{"compound": "monolayer ZrSeS stacked on monolayer ZrSSe", "method": "HSE06 with r2SCAN's spin-orbit shift", "calculated E_g(ZrSSe) [eV]": 1.376, "calculated E_g(ZrSeS) [eV]": 1.376}
{"compound": "PtS2 on PdSe2", "method": "HSE06 with r2SCAN's spin-orbit shift", "calculated E_g(PdSe2) [eV]": 2.25, "calculated E_g(PtS2) [eV]": 2.62}
{"compound": "monolayer WS2 stacked on monolayer GeI2", "method": "HSE06 with r2SCAN's spin-orbit shift", "calculated E_g(GeI2) [eV]": 2.66, "calculated E_g(WS2) [eV]": 2.04}
{"compound": "monolayer HfSe2 stacked on monolayer MoTe2", "method": "HSE06 with r2SCAN's spin-orbit shift", "calculated E_g(MoTe2) [eV]": 1.37, "calculated E_g(HfSe2) [eV]": 1.13}
{"compound": "WSeTe on PdSe2", "method": "HSE06 with r2SCAN's spin-orbit shift", "calculated E_g(PdSe2) [eV]": 2.25, "calculated E_g(WSeTe) [eV]": 1.49}